{"compound": "orthorhombic Fe7Pt", "space_group": "Cmmm, #65", "system": "-1% biaxial strain in the (010) plane", "method": "DFT (PBEsol)", "unit cell dimension a [angstrom]": 2.824, "cell parameter along the b axis [angstrom]": 4.171, "c-axis length [angstrom]": 15.74, "calculated density [g/cm3]": 10.50, "average nearest-neighbour interatomic distance [angstrom]": 2.386, "shortest bond length from Fe to its first coordination sphere [angstrom]": 2.362}
{"compound": "tetragonal Ba2Zn3As2O2", "space_group": "I4/mmm, #139", "method": "r2SCAN + spin-orbit coupling", "remark": "The undoped crystal's own electrons and holes change the coefficient by 10 μV/K or more up to 10¹⁸ per cm³ at 600 K and up to 10¹⁹ at 900 K, and the second set's often at heavier doping and lower temperature too. Those values, of which some even have their sign reversed, hang on the gap, and on giving electrons and holes the same relaxation time. r2SCAN usually makes a gap too narrow. HSE06 gives these bands a gap of 0.96 eV", "electrical conductivity per relaxation time σ/τ of the undoped material at 300 K [×10¹⁸ per Ω m s]": 3.4e-05, "electrical conductivity per relaxation time σ/τ of the undoped material at 600 K [×10¹⁸ per Ω m s]": 0.022, "electrical conductivity per relaxation time σ/τ of the undoped material at 900 K [×10¹⁸ per Ω m s]": 0.26}
{"compound": "tetragonal FeRhNbO6", "space_group": "P42nm, #102", "method": "PBEsol+U", "remark": "signs depend on the cell's orientation", "d15 coefficient [pC/N]": 12.4, "d31 coefficient [pC/N]": 2.1, "d33 coefficient [pC/N]": -0.4}
{"compound": "Ba2TeSe2", "space_group": "I4/mmm", "system": "electrons", "method": "r2SCAN + spin-orbit coupling", "max. power factor/τ (T = 600 K) [×10¹⁰ W/(m K² s)]": 26, "max. power factor/τ (T = 900 K) [×10¹⁰ W/(m K² s)]": 51}
{"compound": "LaMo2SiGeC", "space_group": "P4mm", "method": "PET-OMat-S (machine-learned potential)", "elastic constant C44 [GPa]": 78.03, "Voigt-Reuss-Hill Poisson ratio ν_VRH": 0.257, "longitudinal sound velocity v_l (polycrystalline) [km s⁻¹]": 6.070, "shear sound speed (polycrystalline) [km s⁻¹]": 3.471, "θ_D from elastic constants [K]": 448.4}
{"compound": "rhombohedral Eu3Au2", "space_group": "R-3, #148", "method": "r2SCAN meta-GGA", "Bader volume averaged over Eu sites [Å^3]": 25.3, "Bader volume averaged over Au sites [Å^3]": 36.4}
{"compound": "orthorhombic GeAsSe", "space_group": "Pnna, #52", "method": "rev-vdW-DF2", "remark": "doubtful", "hole effective mass (harmonic mean over directions) [m_e]": 0.786}
{"compound": "Rb2MnTe2", "space_group": "Ibam", "system": "(110) surface, ending in Rb over Te, from the bulk band edges", "method": "r2SCAN+rVV10", "valence band maximum below the vacuum level [eV]": 3.13}
{"compound": "rhombohedral Ba2SrH3O3Br3", "space_group": "R3, #146", "system": "+2% uniaxial strain along [11-20]", "method": "BEEF-vdW", "calculated energy band gap [eV]": 4.39}
{"compound": "orthorhombic SrY2MnN4", "space_group": "Cmcm, #63", "method": "r2SCAN meta-GGA", "D(E_F) [per eV per atom]": 0.11}
{"compound": "monoclinic MnAl2I8", "space_group": "C2/m, #12", "method": "r2SCAN+U+rVV10", "manganese electric field gradient (V_zz) [×10²¹ V/m²]": 1.82, "Mn quadrupolar asymmetry parameter η_Q": 0.01, "Mn NQCC (absolute value) [MHz]": 14.5, "highest Mn NQR frequency [MHz]": 4.36, "aluminum electric field gradient (V_zz) [×10²¹ V/m²]": -1.03, "Al quadrupolar asymmetry parameter η_Q": 0.69}
{"compound": "Ca2GaGe", "space_group": "Amm2", "method": "r2SCAN meta-GGA", "remark": "metallic, and in good metals electrons carry most of the heat", "electronic part of the thermal conductivity at 300 K derived from the electrical resistivity via the W–F law [W m-1 K-1]": 20, "Pugh ratio (K/G)": 1.25, "v_l [km s⁻¹]": 5.19, "speed of sound (transverse waves) [km s⁻¹]": 3.23, "mean sound velocity v_m [km s⁻¹]": 3.56, "θ_D [K]": 361, "theoretical minimum κ_L [W m-1 K-1]": 0.75}
{"compound": "CaPt3Ge", "space_group": "P4mm", "method": "r2SCAN meta-GGA", "bare Drude plasma energy [eV]": 4.58, "smallest eigenvalue of the unscreened plasma frequency tensor [eV]": 4.23, "lowest plasmon energy [eV]": 9.09, "LSPR quality factor −ε′/ε″ (λ = 633 nm)": 0.39, "opaque-surface solar absorptance α_sol [%]": 39, "visible light transmittance of a 10 nm film [%]": 21}
{"compound": "orthorhombic Hf4Fe4Cu2Rh2AlIn3", "space_group": "Fmm2, #42", "system": "+1% biaxial strain in the (001) plane", "method": "HSE12s", "calculated energy band gap [eV]": 0.00}
{"compound": "orthorhombic Y2MoO5", "space_group": "Pnma, #62", "method": "r2SCAN+U", "remark": "the magnetic order is undecided", "magnetization M [μ_B/atom]": 0.25}
{"compound": "tetragonal BaAu3Ga", "space_group": "I4mm, #107", "method": "r2SCAN meta-GGA", "real permittivity ε′ at 633 nm": 2.4, "absorptive part ε_2 of the complex permittivity for 633 nm light": 20}
{"compound": "orthorhombic LiCoPdO4", "space_group": "Imma, #74", "method": "r2SCAN+U", "magnetization M [μ_B/atom]": 0.00}
{"compound": "orthorhombic C2N2Te3", "space_group": "Pnma, #62", "system": "at 2 GPa", "method": "DD-RSH-CAM", "calculated energy band gap [eV]": 2.60}
{"compound": "La6AsO12", "space_group": "R-3", "method": "r2SCAN meta-GGA", "remark": "metallic, and in good metals electrons carry most of the heat", "Pugh ratio (K/G)": 2.67, "v_l [km s⁻¹]": 5.49, "speed of sound (transverse waves) [km s⁻¹]": 2.74, "mean sound velocity v_m [km s⁻¹]": 3.08, "θ_D [K]": 365, "theoretical minimum κ_L [W m-1 K-1]": 0.97}
{"compound": "La5Gd3O12", "space_group": "P1", "system": "(010) surface, ending in LaO2 over La2O2, from the bulk band edges", "method": "r2SCAN meta-GGA", "E_vac − E_CBM [eV]": 0.53}
{"compound": "monoclinic arsenic triselenide (As2Se3)", "space_group": "C2/m, #12", "observed": "As2Se3 (amorphous, vitreous): refractive index = 2.77 (at 8000 nm, interference fringes); As2Se3 (phase not stated): electronic permittivity = 8.8 (along c, 300 K)", "method": "r2SCAN+rVV10 shifted to the HSE06 gap", "static index of refraction (electronic only)": 4.19, "ion-clamped dielectric constant": 17.6, "n(589 nm)": 4.95, "long-wavelength birefringence": 0.832, "birefringence at a wavelength of 589 nm": 1.288, "direct-transition absorption onset at α = 1 × 10⁴ cm⁻¹ [eV]": 1.14}
{"compound": "A15 Nb3Bi", "method": "r2SCAN meta-GGA", "rms vibrational amplitude of niobium along a single axis at T = 298 K [angstrom]": 0.064, "rms vibrational amplitude of bismuth along a single axis at T = 298 K [angstrom]": 0.065}
{"compound": "tetragonal Au3GaTe4", "space_group": "I-42m, #121", "method": "r2SCAN meta-GGA", "DOS within ~0.2 eV of E_F [states/eV per atom]": 0.539, "VRH shear modulus G [GPa]": 11.80, "E_VRH [GPa]": 33.19, "elastic constant C11 [GPa]": 65.43, "elastic constant C12 [GPa]": 55.93, "elastic constant C13 [GPa]": 53.98}
{"compound": "monoclinic YMg3Rh", "space_group": "P21/m, #11", "method": "r2SCAN with the coupling to phonons", "linear specific heat coefficient γ_el (r2SCAN, incl. any SOC correction) [mJ/(mol K²)]": 6.13}